{"compound": "Ba3In4O9", "space_group": "R32", "system": "electrons", "method": "r2SCAN + SOC", "absolute Seebeck coefficient S(T = 900 K) at doping level N = 1e+18 cm⁻³ [μV/K]": -474, "absolute Seebeck coefficient S(T = 900 K) at doping level N = 1e+19 cm⁻³ [μV/K]": -279, "absolute Seebeck coefficient S(T = 900 K) at doping level N = 1e+20 cm⁻³ [μV/K]": -112}
{"compound": "AgBiSSe", "space_group": "P6_3mc, no. 186", "system": "electrons in the conduction band", "method": "HSE06 + SOC", "absolute Seebeck coefficient S(T = 900 K) at doping level N = 1e+18 cm⁻³ [μV/K]": -398, "absolute Seebeck coefficient S(T = 900 K) at doping level N = 1e+19 cm⁻³ [μV/K]": -317, "absolute Seebeck coefficient S(T = 900 K) at doping level N = 1e+20 cm⁻³ [μV/K]": -149}
{"compound": "Sr6HfO8", "space_group": "Fm-3m", "system": "electrons", "method": "HSE06 + SOC", "absolute Seebeck coefficient S(T = 900 K) at doping level N = 1e+18 cm⁻³ [μV/K]": -570, "absolute Seebeck coefficient S(T = 900 K) at doping level N = 1e+19 cm⁻³ [μV/K]": -374, "absolute Seebeck coefficient S(T = 900 K) at doping level N = 1e+20 cm⁻³ [μV/K]": -201, "absolute Seebeck coefficient S(T = 900 K) at doping level N = 1e+21 cm⁻³ [μV/K]": -114}
{"compound": "CaAgP", "space_group": "P-62m", "system": "electrons", "method": "r2SCAN + SOC", "remark": "The undoped crystal's own electrons and holes change the coefficient by 10 μV/K or more up to 10¹⁸ per cm³ at 300 K, up to 10¹⁹ at 600 K and up to 10¹⁹ at 900 K, and the second set's often at heavier doping and lower temperature too. Those values, of which some even have their sign reversed, hang on the gap, and on giving electrons and holes the same relaxation time. r2SCAN usually makes a gap too narrow. HSE06 gives these bands a gap of 0.18 eV", "absolute Seebeck coefficient S(T = 900 K) at doping level N = 1e+18 cm⁻³ [μV/K]": 7, "absolute Seebeck coefficient S(T = 900 K) at doping level N = 1e+19 cm⁻³ [μV/K]": -45, "absolute Seebeck coefficient S(T = 900 K) at doping level N = 1e+20 cm⁻³ [μV/K]": -84}
{"compound": "OSn", "space_group": "Cmce, no. 64", "system": "electrons in the conduction band", "method": "r2SCAN + SOC", "absolute Seebeck coefficient S(T = 900 K) at doping level N = 1e+18 cm⁻³ [μV/K]": -633, "absolute Seebeck coefficient S(T = 900 K) at doping level N = 1e+19 cm⁻³ [μV/K]": -435, "absolute Seebeck coefficient S(T = 900 K) at doping level N = 1e+20 cm⁻³ [μV/K]": -244, "absolute Seebeck coefficient S(T = 900 K) at doping level N = 1e+21 cm⁻³ [μV/K]": -96}
{"compound": "half-Heusler ZrNiGe", "space_group": "F-43m", "system": "holes", "method": "HSE06 + SOC", "absolute Seebeck coefficient S(T = 900 K) at doping level N = 1e+18 cm⁻³ [μV/K]": 43, "absolute Seebeck coefficient S(T = 900 K) at doping level N = 1e+19 cm⁻³ [μV/K]": 479, "absolute Seebeck coefficient S(T = 900 K) at doping level N = 1e+20 cm⁻³ [μV/K]": 334, "absolute Seebeck coefficient S(T = 900 K) at doping level N = 1e+21 cm⁻³ [μV/K]": 152}
{"compound": "Ba2Si", "space_group": "Pnma, no. 62", "system": "electrons in the conduction band", "method": "HSE06 + SOC", "absolute Seebeck coefficient S(T = 900 K) at doping level N = 1e+18 cm⁻³ [μV/K]": -69, "absolute Seebeck coefficient S(T = 900 K) at doping level N = 1e+19 cm⁻³ [μV/K]": -187, "absolute Seebeck coefficient S(T = 900 K) at doping level N = 1e+20 cm⁻³ [μV/K]": -159, "absolute Seebeck coefficient S(T = 900 K) at doping level N = 1e+21 cm⁻³ [μV/K]": -79}
{"compound": "Ba2InS5Y", "space_group": "Cmc2_1, no. 36", "system": "electrons in the conduction band", "method": "HSE06 + SOC", "absolute Seebeck coefficient S(T = 900 K) at doping level N = 1e+18 cm⁻³ [μV/K]": -534, "absolute Seebeck coefficient S(T = 900 K) at doping level N = 1e+19 cm⁻³ [μV/K]": -339, "absolute Seebeck coefficient S(T = 900 K) at doping level N = 1e+20 cm⁻³ [μV/K]": -170}
{"compound": "rock-salt NPr", "space_group": "Fm-3m, no. 225", "system": "electrons in the conduction band", "method": "r2SCAN + SOC", "remark": "The undoped crystal's own electrons and holes change the coefficient by 10 μV/K or more up to 10¹⁹ per cm³ at 300 K, up to 10¹⁹ at 600 K and up to 10²⁰ at 900 K, and the second set's often at heavier doping and lower temperature too. Those values hang on the gap, and on giving electrons and holes the same relaxation time. r2SCAN usually makes a gap too narrow. In the DFT code and without spin-orbit coupling, HSE06 gives these bands a gap of 0.54 eV", "absolute Seebeck coefficient S(T = 900 K) at doping level N = 1e+18 cm⁻³ [μV/K]": -27, "absolute Seebeck coefficient S(T = 900 K) at doping level N = 1e+19 cm⁻³ [μV/K]": -40, "absolute Seebeck coefficient S(T = 900 K) at doping level N = 1e+20 cm⁻³ [μV/K]": -105}
{"compound": "CaHf4O12Sr3", "space_group": "Pm, no. 6", "system": "electrons in the conduction band", "method": "HSE06 + SOC", "absolute Seebeck coefficient S(T = 900 K) at doping level N = 1e+18 cm⁻³ [μV/K]": -662, "absolute Seebeck coefficient S(T = 900 K) at doping level N = 1e+19 cm⁻³ [μV/K]": -465, "absolute Seebeck coefficient S(T = 900 K) at doping level N = 1e+20 cm⁻³ [μV/K]": -277, "absolute Seebeck coefficient S(T = 900 K) at doping level N = 1e+21 cm⁻³ [μV/K]": -128}
{"compound": "MoO5Zr", "space_group": "C2/c, no. 15", "system": "electrons in the conduction band", "method": "HSE06 + SOC", "absolute Seebeck coefficient S(T = 900 K) at doping level N = 1e+18 cm⁻³ [μV/K]": -703, "absolute Seebeck coefficient S(T = 900 K) at doping level N = 1e+19 cm⁻³ [μV/K]": -505, "absolute Seebeck coefficient S(T = 900 K) at doping level N = 1e+20 cm⁻³ [μV/K]": -310, "absolute Seebeck coefficient S(T = 900 K) at doping level N = 1e+21 cm⁻³ [μV/K]": -134}
{"compound": "Al2As4Ba2Sr", "space_group": "C2/m, no. 12", "system": "electrons in the conduction band", "method": "r2SCAN + SOC", "remark": "The undoped crystal's own electrons and holes change the coefficient by 10 μV/K or more up to 10¹⁸ per cm³ at 600 K and up to 10¹⁹ at 900 K, and the second set's often at heavier doping and lower temperature too. Those values hang on the gap, and on giving electrons and holes the same relaxation time. r2SCAN usually makes a gap too narrow. HSE06 gives these bands a gap of 0.76 eV", "absolute Seebeck coefficient S(T = 900 K) at doping level N = 1e+18 cm⁻³ [μV/K]": -189, "absolute Seebeck coefficient S(T = 900 K) at doping level N = 1e+19 cm⁻³ [μV/K]": -314, "absolute Seebeck coefficient S(T = 900 K) at doping level N = 1e+20 cm⁻³ [μV/K]": -185, "absolute Seebeck coefficient S(T = 900 K) at doping level N = 1e+21 cm⁻³ [μV/K]": -54}
{"compound": "F2In", "space_group": "C2/c, no. 15", "system": "electrons in the conduction band", "method": "HSE06 + SOC", "absolute Seebeck coefficient S(T = 900 K) at doping level N = 1e+18 cm⁻³ [μV/K]": -553, "absolute Seebeck coefficient S(T = 900 K) at doping level N = 1e+19 cm⁻³ [μV/K]": -356, "absolute Seebeck coefficient S(T = 900 K) at doping level N = 1e+20 cm⁻³ [μV/K]": -171}
{"compound": "NbIrGe", "space_group": "Pnma", "system": "holes", "method": "r2SCAN + SOC", "remark": "The undoped crystal's own electrons and holes change the coefficient by 10 μV/K or more up to 10²¹ per cm³ at 300 K, up to 10²¹ at 600 K and up to 10²¹ at 900 K, and the second set's often at heavier doping and lower temperature too. Those values, of which some even have their sign reversed, hang on the overlap, and on giving electrons and holes the same relaxation time", "absolute Seebeck coefficient S(T = 900 K) at doping level N = 1e+18 cm⁻³ [μV/K]": -3, "absolute Seebeck coefficient S(T = 900 K) at doping level N = 1e+19 cm⁻³ [μV/K]": -2, "absolute Seebeck coefficient S(T = 900 K) at doping level N = 1e+20 cm⁻³ [μV/K]": -2, "absolute Seebeck coefficient S(T = 900 K) at doping level N = 1e+21 cm⁻³ [μV/K]": 7}
{"compound": "Se2Si", "space_group": "I4/mcm, no. 140", "system": "electrons in the conduction band", "method": "r2SCAN + SOC", "absolute Seebeck coefficient S(T = 900 K) at doping level N = 1e+18 cm⁻³ [μV/K]": -609, "absolute Seebeck coefficient S(T = 900 K) at doping level N = 1e+19 cm⁻³ [μV/K]": -413, "absolute Seebeck coefficient S(T = 900 K) at doping level N = 1e+20 cm⁻³ [μV/K]": -236, "absolute Seebeck coefficient S(T = 900 K) at doping level N = 1e+21 cm⁻³ [μV/K]": -128}
{"compound": "thortveitite-type As2Mg2O7", "system": "electrons in the conduction band", "method": "HSE06 + SOC", "absolute Seebeck coefficient S(T = 900 K) at doping level N = 1e+18 cm⁻³ [μV/K]": -525, "absolute Seebeck coefficient S(T = 900 K) at doping level N = 1e+19 cm⁻³ [μV/K]": -328, "absolute Seebeck coefficient S(T = 900 K) at doping level N = 1e+20 cm⁻³ [μV/K]": -149}
{"compound": "BiS3Sc", "space_group": "P2_1/m, no. 11", "system": "hole transport", "method": "HSE06 + SOC", "absolute Seebeck coefficient S(T = 900 K) at doping level N = 1e+18 cm⁻³ [μV/K]": 634, "absolute Seebeck coefficient S(T = 900 K) at doping level N = 1e+19 cm⁻³ [μV/K]": 437, "absolute Seebeck coefficient S(T = 900 K) at doping level N = 1e+20 cm⁻³ [μV/K]": 242, "absolute Seebeck coefficient S(T = 900 K) at doping level N = 1e+21 cm⁻³ [μV/K]": 70}
{"compound": "AlO4V", "space_group": "P-1, no. 2", "system": "hole transport", "method": "r2SCAN + SOC", "remark": "The holes are so heavy that they may hop rather than move in bands, which the calculation assumes", "absolute Seebeck coefficient S(T = 900 K) at doping level N = 1e+18 cm⁻³ [μV/K]": 791, "absolute Seebeck coefficient S(T = 900 K) at doping level N = 1e+19 cm⁻³ [μV/K]": 593, "absolute Seebeck coefficient S(T = 900 K) at doping level N = 1e+20 cm⁻³ [μV/K]": 394, "absolute Seebeck coefficient S(T = 900 K) at doping level N = 1e+21 cm⁻³ [μV/K]": 197}
{"compound": "B9Ba3InO18", "space_group": "P6_3/m, no. 176", "system": "electrons in the conduction band", "method": "HSE06 + SOC", "absolute Seebeck coefficient S(T = 900 K) at doping level N = 1e+18 cm⁻³ [μV/K]": -559, "absolute Seebeck coefficient S(T = 900 K) at doping level N = 1e+19 cm⁻³ [μV/K]": -362, "absolute Seebeck coefficient S(T = 900 K) at doping level N = 1e+20 cm⁻³ [μV/K]": -172}
{"compound": "Ba3Si2Sr", "space_group": "Pmc2_1, no. 26", "system": "electrons in the conduction band", "method": "r2SCAN + SOC", "remark": "The undoped crystal's own electrons and holes change the coefficient by 10 μV/K or more up to 10¹⁸ per cm³ at 600 K and up to 10¹⁹ at 900 K, and the second set's often at heavier doping and lower temperature too. Those values hang on the gap, and on giving electrons and holes the same relaxation time. r2SCAN usually makes a gap too narrow. HSE06 gives these bands a gap of 0.60 eV", "absolute Seebeck coefficient S(T = 900 K) at doping level N = 1e+18 cm⁻³ [μV/K]": -128, "absolute Seebeck coefficient S(T = 900 K) at doping level N = 1e+19 cm⁻³ [μV/K]": -217, "absolute Seebeck coefficient S(T = 900 K) at doping level N = 1e+20 cm⁻³ [μV/K]": -214, "absolute Seebeck coefficient S(T = 900 K) at doping level N = 1e+21 cm⁻³ [μV/K]": -99}
{"compound": "O6SnSr2Ti", "space_group": "C2/m, no. 12", "system": "electrons in the conduction band", "method": "HSE06 + SOC", "absolute Seebeck coefficient S(T = 900 K) at doping level N = 1e+18 cm⁻³ [μV/K]": -743, "absolute Seebeck coefficient S(T = 900 K) at doping level N = 1e+19 cm⁻³ [μV/K]": -545, "absolute Seebeck coefficient S(T = 900 K) at doping level N = 1e+20 cm⁻³ [μV/K]": -356, "absolute Seebeck coefficient S(T = 900 K) at doping level N = 1e+21 cm⁻³ [μV/K]": -210}
{"compound": "Ba3Hf2TiO9", "space_group": "P-3m1", "system": "holes", "method": "r2SCAN + SOC", "absolute Seebeck coefficient S(T = 900 K) at doping level N = 1e+18 cm⁻³ [μV/K]": 854, "absolute Seebeck coefficient S(T = 900 K) at doping level N = 1e+19 cm⁻³ [μV/K]": 656, "absolute Seebeck coefficient S(T = 900 K) at doping level N = 1e+20 cm⁻³ [μV/K]": 458, "absolute Seebeck coefficient S(T = 900 K) at doping level N = 1e+21 cm⁻³ [μV/K]": 260}
{"compound": "tetragonal AuCsI3 perovskite", "space_group": "I4/mmm, no. 139", "system": "hole transport", "method": "r2SCAN + SOC", "remark": "The undoped crystal's own electrons and holes change the coefficient by 10 μV/K or more up to 10¹⁹ per cm³ at 600 K and up to 10¹⁹ at 900 K, and the second set's often at heavier doping and lower temperature too. Those values, of which some even have their sign reversed, hang on the gap, and on giving electrons and holes the same relaxation time. r2SCAN usually makes a gap too narrow. HSE06 gives these bands a gap of 0.73 eV", "absolute Seebeck coefficient S(T = 900 K) at doping level N = 1e+18 cm⁻³ [μV/K]": -46, "absolute Seebeck coefficient S(T = 900 K) at doping level N = 1e+19 cm⁻³ [μV/K]": 136, "absolute Seebeck coefficient S(T = 900 K) at doping level N = 1e+20 cm⁻³ [μV/K]": 241, "absolute Seebeck coefficient S(T = 900 K) at doping level N = 1e+21 cm⁻³ [μV/K]": 83}
{"compound": "S2SeSn3", "space_group": "P-3m1, no. 164", "system": "hole transport", "method": "HSE06 + SOC", "absolute Seebeck coefficient S(T = 900 K) at doping level N = 1e+18 cm⁻³ [μV/K]": -14, "absolute Seebeck coefficient S(T = 900 K) at doping level N = 1e+19 cm⁻³ [μV/K]": 14, "absolute Seebeck coefficient S(T = 900 K) at doping level N = 1e+20 cm⁻³ [μV/K]": 139, "absolute Seebeck coefficient S(T = 900 K) at doping level N = 1e+21 cm⁻³ [μV/K]": 89}